First-principles data

compound, symmetry, theory, absorption of a small sphere in water (400 to 700 nm) [μm²/μm³], absorption of a small sphere in water (700 to 1350 nm) [μm²/μm³]
orthorhombic CaCu2Al3, Cmcm, r2SCAN meta-GGA, 11, 3.6